DFT results

Calculations on SiNH5I2 (space group Pmn2_1, no. 31) with r²SCAN+D4 yield a volume of the conventional unit cell (18 atoms) of 362.3 Å³.

Calculations on Cu2Pt5Pd2 (space group C2/m, no. 12) with r2SCAN yield a cell volume V of 259.7 Å³ and a number of formula units Z of 2.

Calculations on Ta2Y2GeSi (space group P4mm, no. 99) with PBEsol yield a unit cell volume (6 atoms) of 121.9 Å³.

With N12, we obtain for ScAlGe (space group P21/m) a volume of the conventional unit cell of 103.5 Å³ and a number of formula units Z of 2.

With r2SCAN, we obtain for Zn3HgS2Te2 (space group P3m1, no. 156) a unit-cell volume of 203.7 Å³ and a number of atoms in the cell of 8.

Calculations on AgAuCa2 (space group P4/mmm, no. 123) with PBEsol yield a cell volume of 93.29 Å³ and a number of atoms in the cell of 4.

Calculations on NiLa2Te (space group R-3m, no. 166) with HSE06 yield a unit cell volume (hexagonal axes) of 356.6 Å³ and a number of atoms in the cell of 12.

With r²SCAN+rVV10, we obtain for MgRhIn4 (space group I4/mcm) a cell volume V of 511.7 Å³, a number of formula units Z of 4 and a volume per atom of 21.32 Å³.